Calculated properties

DFT-PBEsol run on TiWN2 (space group P-6m2) finished: unit cell volume = 39.06 Å³, number of atoms in the cell = 4
r2SCAN+rVV10 run on NaInSiO4 (space group Pnma) finished: conventional cell volume (Z = 4) = 334.3 Å³
r2SCAN+D3(BJ)-ATM run on inverse spinel magnesium orthotitanate (space group Imma) finished: volume of the conventional unit cell = 297.3 Å³, number of formula units Z = 4
DFT (r2SCAN) run on Cs3GdO3 (space group P-1) finished: unit cell volume (Z = 2) = 383.5 Å³